{"compound": "Na6Co2O5", "space_group": "P42/mnm", "system": "transition: Néel", "method": "HSE06 fit to orders", "mean-field T_N from exchange constants fitted to magnetic orderings in HSE06 [K]": 299, "HSE06 Weiss constant from a fit to ordered spin states [K]": -300, "magnon bandwidth from HSE06 energy mapping [meV]": 34, "HSE06 magnon velocity v_m by the energy-mapping method [km/s]": 13.2}
{"compound": "Ba2Fe3O8", "space_group": "I222", "system": "transition: Néel", "method": "HSE06 fit to orders", "mean-field T_N from exchange constants fitted to magnetic orderings in HSE06 [K]": 1271, "HSE06 Weiss constant from a fit to ordered spin states [K]": -1478, "magnon bandwidth from HSE06 energy mapping [meV]": 150, "HSE06 magnon velocity v_m by the energy-mapping method [km/s]": 41.2}